{"compound": "lithium protactinium bromide Li2PaBr6", "space_group": "P-31m", "method": "r²SCAN+rVV10", "net moment [μB per atom]": 0.11}
{"compound": "Y3CrPt12 intermetallic", "space_group": "P4/mmm", "method": "DFT-r2SCAN", "energy of formation [eV per atom]": -0.85}
{"compound": "Ag3ZrNbS5", "space_group": "P4mm", "method": "r²SCAN+rVV10", "theoretical band gap [eV]": 0.00}
{"compound": "potassium copper plutonium bromide KCuPuBr5", "space_group": "C2/c", "method": "r²SCAN+U", "other spins edge below the valence band top [eV]": 0.07, "other spins edge above the conduction band bottom [eV]": 1.77}
{"compound": "ordered Hf2.5Ti0.5In2", "space_group": "P4/mmm", "method": "DFT-r2SCAN", "volume [Å³ per atom]": 21.1}
{"compound": "Pt6B", "space_group": "Fddd", "method": "DFT-r2SCAN", "mean Bader charge (Pt) [e]": -0.11, "mean Bader charge (B) [e]": 0.64}
{"compound": "actinium titanium oxide Ac2Ti3O9", "space_group": "P-3m1", "system": "(11-22) slab", "method": "DFT-r2SCAN", "surface energy [J/m²]": 1.04}
{"compound": "YAuSSe", "space_group": "Cmm2", "method": "DFT-r2SCAN", "lowest optical phonon at the zone centre (negative if imaginary) [cm⁻¹]": -32.63}
{"compound": "InSbS3", "space_group": "Cmc2_1", "method": "optB86b-vdW", "volume [Å³ per atom]": 23.8}
{"compound": "quartz-type aluminum orthoarsenate", "method": "DFT-r2SCAN", "hole mass (in the ab plane) [m_e]": 18, "hole mass (along c) [m_e]": 4.7}
{"compound": "sodium yttrium ruthenium hydride NaYRuH6", "space_group": "F-43m", "system": "antisite Y on the Ru sublattice, in the growth limit that most favours this defect", "method": "r²SCAN with HSE06 band edges", "remark": "further charges may be stable", "formation energy with Fermi level in mid gap [eV]": 4.90}
{"compound": "ZrNiAuAl intermetallic", "space_group": "P-3m1", "system": "(11-20) slab, film thickness 10.6 Å", "method": "DFT-HSE06", "theoretical band gap [eV]": 0.00}
{"compound": "Li4CrSbPo2O12", "space_group": "P1", "method": "r²SCAN shifted to the HSE06 gap", "refractive index at long wavelengths": 2.58, "electronic permittivity": 6.65, "refractive index at 589 nm": 3.35, "birefringence at long wavelengths": 0.154, "birefringence at 589 nm": 0.609, "onset of direct absorption at 1 per μm [eV]": 1.18}
{"compound": "Sr6In2NF", "space_group": "I4/mmm", "method": "DFT-r2SCAN", "shear modulus [GPa]": 22, "Young's modulus [GPa]": 54}
{"compound": "SrLaMg6 intermetallic", "space_group": "Amm2", "method": "DFT-r2SCAN", "quadrupole coupling size (La) [MHz]": 23.0, "highest NQR line (La) [MHz]": 4.91}
{"compound": "C18H26K2N2O4S4", "space_group": "P-1", "method": "r²SCAN+rVV10", "energy above hull [meV/atom]": 121, "cohesive energy [eV/atom]": 4.52, "density [g/cm³]": 1.56}
{"compound": "strontium gadolinium oxide SrGd2O4", "space_group": "Pnma", "system": "temperature: 300, mass of: Sr, mass: 137.3", "method": "Boltzmann equation in the hybrid HSE06, with Sr's mass set to 137.3", "mean width of the phonons, as a share of their frequency, at 300 K by the Boltzmann equation in HSE06, with one element's mass changed [%]": 4.13, "share of the lattice thermal conductivity that is tunnelling between modes at 300 K by the Boltzmann equation in HSE06, with one element's mass changed [%]": 18.93, "share of the heat-carrying phonons' scattering that is by four-phonon collisions at 300 K by the Boltzmann equation in HSE06, with one element's mass changed [%]": 15.9, "free path beyond which half of the heat is carried at 300 K by the Boltzmann equation in HSE06, with one element's mass changed [nm]": 10.6}
{"compound": "Ti5MoZn2 intermetallic", "space_group": "I4/mmm", "method": "DFT-r2SCAN", "interband ε2 (0.5 eV)": 73, "interband ε2 (0.75 eV)": 49, "interband ε2 (1 eV)": 27, "interband ε2 (1.25 eV)": 25, "interband ε2 (1.5 eV)": 24, "interband ε2 (2 eV)": 20}
{"compound": "Ba2Mg2As3", "space_group": "C2/m", "system": "electrons", "method": "r²SCAN with spin–orbit coupling", "remark": "The undoped crystal's own electrons and holes change the coefficient by 10 μV/K or more up to 10¹⁸ per cm³ at 600 K and up to 10¹⁹ at 900 K, and the second set's often at heavier doping and lower temperature too. Those values hang on the gap, and on giving electrons and holes the same relaxation time. r2SCAN usually makes a gap too narrow", "Seebeck coefficient at 900 K (doping 1e+19 per cm³) [μV/K]": -301, "Seebeck coefficient at 900 K (doping 1e+20 per cm³) [μV/K]": -232, "Seebeck coefficient at 900 K (doping 1e+21 per cm³) [μV/K]": -68}
{"compound": "spinel trisilicon tetranitride", "system": "C-for-N substitution", "method": "r²SCAN with HSE06 band edges", "zero phonon line (electron capture at charge 0) [eV]": 2.90, "relaxation energy (electron capture at charge 0) [eV]": 0.91, "mean phonon energy (electron capture at charge 0) [meV]": 93, "lower bound on the Huang Rhys factor (electron capture at charge 0)": 9.9, "classical barrier to nonradiative capture (electron capture at charge 0) [eV]": 1.08, "emission peak if radiative (electron capture at charge 0) [eV]": 1.98}
{"compound": "MgScCu intermetallic", "space_group": "P-62m", "method": "r²SCAN+rVV10", "remark": "doubtful: it includes the strain energy of another functional's geometry", "energy of formation [eV per atom]": -0.15}
{"compound": "MgCd2Se2S", "space_group": "Cmc21", "system": "(110) surface, ending in MgCdSeS over CdSe, from the bulk band edges", "method": "r²SCAN+rVV10", "surface ionization energy [eV]": 6.21}
{"compound": "Zr5Ti2In5 intermetallic", "space_group": "C2/m", "method": "DFT-r2SCAN", "nearest neighbours (Ti–In) [Å]": 2.94, "nearest neighbours (Zr–Ti) [Å]": 2.95, "nearest neighbours (In–In) [Å]": 2.97, "nearest neighbours (Zr–In) [Å]": 3.01}
{"compound": "Bi2O2Se(103)/AlAs(110) heterojunction", "method": "r²SCAN+rVV10 with HSE06 band edges", "valence offset (film less substrate) [eV]": -0.61}